DFT results

## Ag2GaAlTe4 (I-4)
r²SCAN results
total spin moment: 0.00 μB/formula unit